DFT results

Calculations on CoMn₅V₆ (Immm) with r2SCAN + SOC yield a spin magnetization μ₀M of 0.10 T.

With r2SCAN+rVV10, we obtain for amorphous Al50B45Zr5 oxide (remark: a learned potential made the glass) an electronic dielectric constant εel of 2.65 and a static dielectric constant of 6.93.

Calculations on Cr₅CsSe₈ (C2/m) with r2SCAN yield an effective mass of electrons of 1.40 m0.

Calculations on La_Ca in Sn₂CdCaSe₄ (P2/m) (under the most favorable growth conditions for the defect) with r2SCAN+rVV10 with HSE06 band edges yield a formation energy for EF in the middle of the band gap of 0.10 eV.

Calculations on Hf₅YN₆ (C2/m) with r2SCAN yield a bulk elastic modulus of 261 GPa.

With r2SCAN+rVV10, we obtain for C₆H₅IO (P2₁2₁2₁) an oxygen electric field gradient (Vzz) of 14.6 ×10²¹ V/m², a quadrupole asymmetry parameter for oxygen of 0.92, a modulus of the oxygen nuclear quadrupole coupling e²Qq/h of 9.03 MHz, a highest-frequency O NQR line of 2.42 MHz, an iodine electric field gradient (Vzz) of 107 ×10²¹ V/m² and a quadrupole asymmetry parameter for iodine of 0.07.

Calculations on CuTeF6 (P-1) with r2SCAN yield an elastic stiffness C45 of -3.5 GPa, an elastic stiffness C46 of -1.3 GPa and an elastic stiffness C56 of 13.5 GPa.

Calculations on CuK₂Cl₂F₂ (Cmce) with r2SCAN+U yield a first-neighbor distance r(Cu–F) of 1.90 angstrom, a first-neighbor distance r(Cu–Cl) of 2.33 angstrom and a first-neighbor distance r(K–F) of 2.84 angstrom.

With TPSS, we obtain for AuLaN (P4/nmm) a formation energy per atom of -0.88 eV atom⁻¹.

With r2SCAN+rVV10, we obtain for the (111) surface plane of PdCs₂I₄ (P4/mmm) a surface energy per unit area of 0.16 J/m^2.

With PBEsol, we obtain for In₂Na₄PSb (Amm2) a formation energy per atom of -0.14 eV atom⁻¹.

With r2SCAN+rVV10 with HSE06 band edges, we obtain for Se_Cl in C₁₀Cl₈ (P2₁/c) (position 4e, fractional coordinates 0.47, 0.5, 0.16, with the crystal's decomposition phases as atomic reservoirs) a formation energy (charge +1, Fermi level at VBM) of 2.76 eV, a formation energy (charge 0, Fermi level at VBM) of 2.57 eV and a formation energy (charge -1, Fermi level at VBM) of 4.33 eV.

Calculations on Bi₂Ba₃O₇ (I4/mmm) with r2SCAN yield a percent expansion of the a axis for 1% volume expansion of 0.35 and a percentage change in lattice constant c for a volume change of 1% of 0.31.

With r2SCAN, we obtain for Sc₄SiC₂Sb (P6̄m2) a resistivity × MFP, worst axis of 213 ×10⁻¹⁶ Ω m².

Calculations on Zn_V in V₂Zn₄O₉ (P2₁) (site 2a: 0.14 0.17 0.0) with r2SCAN with HSE06 band edges yield a 300 K emission peak width (FWHM) for capture of a CBM electron by the -2 charge state of 0.52 eV.

With r2SCAN, we obtain for CoCe₂Si₂ (C2/m) (remark: the magnetic order is undecided) a site magnetic moment (max.) of 1.23 μ_B, a magnetic polarization J of 0.13 T, a magnitude of the spin polarization at the Fermi level of 79 % and a FM stabilisation energy against the most favourable competing order of 0.0 meV per magnetic atom.

Calculations on CsBaCO₃F (P6̄m2) with r2SCAN yield a dE_g/dP of 78.9 meV/GPa, a computed volumetric deformation potential of the energy gap of -3.25 eV, a computed aV (lowest direct gap) of -3.25 eV and a K of 41.2 GPa.

With r2SCAN+rVV10, we obtain for C₁₄H₁₃NO₂ (P1̄) a carbon 2p occupation number per atom of 2.7, an occupied C 2p band center relative to the valence band maximum of -5.25 eV, a hydrogen 1s occupation number per atom of 0.6, an occupied H 1s band center relative to the valence band maximum of -6.20 eV, an oxygen 2p occupation number per atom of 4.5 and an occupied O 2p band center relative to the valence band maximum of -5.00 eV.

Calculations on FeGe2 (I4/mcm) with r2SCAN yield a bulk elastic modulus of 117 GPa.

Calculations on K2NbI2Br4 (C2/m) with r2SCAN+rVV10 yield a mean atomic volume of 33.9 Å^3/atom.

Calculations on Zn₂Ni₅Nb (I4/mmm) with r2SCAN yield an interband imaginary permittivity ε″ at 0.5 eV of 54, an interband imaginary permittivity ε″ at 0.75 eV of 28, an interband imaginary permittivity ε″ at 1 eV of 36, an interband imaginary permittivity ε″ at 1.25 eV of 42, an interband imaginary permittivity ε″ at 1.5 eV of 40 and an interband imaginary permittivity ε″ at 2 eV of 44.

Calculations on MgAgKF₄ (I4mm) with r2SCAN yield a first-neighbor distance r(Mg–F) of 1.95 angstrom, a first-neighbor distance r(Ag–F) of 2.41 angstrom and a first-neighbor distance r(K–F) of 2.47 angstrom.

Calculations on Y2Pd4AlSn3 (P-4m2) with r2SCAN yield an interband imaginary permittivity ε″ at 0.5 eV of 63, an interband imaginary permittivity ε″ at 0.75 eV of 38, an interband imaginary permittivity ε″ at 1 eV of 25, an interband imaginary permittivity ε″ at 1.25 eV of 17, an interband imaginary permittivity ε″ at 1.5 eV of 12 and an interband imaginary permittivity ε″ at 2 eV of 9.5.

Calculations on UCu₂Ba₂Te₅ (C2/m) with r2SCAN+rVV10 yield a splitting between the top valence band and the next same-spin band of 0.01 eV.

With r2SCAN, we obtain for SnNaKF₆ (Pna2₁) a modulus of the sodium nuclear quadrupole coupling e²Qq/h of 0.728 MHz, a highest-frequency Na NQR line of 0.372 MHz, a tin electric field gradient (Vzz) of -1.61 ×10²¹ V/m² and a quadrupole asymmetry parameter for tin of 0.19.

With r2SCAN, we obtain for the (001) surface of Tb2Co2Al (Immm) a r2SCAN E_ads(N₂, molecular) of -1.28 eV.

Calculations on PaI₃Br (C2/m) with r2SCAN+rVV10 yield a protactinium 6d occupation number per atom of 2.3, a protactinium 5f occupation number per atom of 1.8, an occupied Pa 5f band center relative to the valence band maximum of -0.88 eV, an iodine 5p occupation number per atom of 5.1, an occupied I 5p band center relative to the valence band maximum of -2.36 eV and a bromine 4p occupation number per atom of 5.2.

Calculations on Y3Au2Al3 (P31m) with r2SCAN yield an a-axis length of 7.253 angstrom and a c-axis lattice parameter of 3.937 angstrom.

With HSE06, we obtain for NbCoTlSe₃ (P2₁/m) a computed band gap Eg of 0.86 eV.

Calculations on AgGeSbO₅ (C2/c) with r2SCAN shifted to the HSE06 gap yield a computed absorption onset relative to the band gap of 0.87 eV, a threshold energy for direct absorption of 10 per micrometer of 4.97 eV, a coefficient of direct absorption for 589 nm light of 0.00 per μm and an ideal solar cell efficiency for a 0.5 μm thick absorber with direct absorption only of 7.1 %.

With rVV10, we obtain for SnVS₂Se₂ (P3̄m1) (cell parameters taken from NbSnS₂Se₂) (remark: without LO-TO splitting) a highest Γ-point phonon frequency of 337 cm^-1.

Calculations on InY₃Li₄F₁₆ (P4̄) with r2SCAN yield a mean atomic volume of 11.7 Å^3/atom.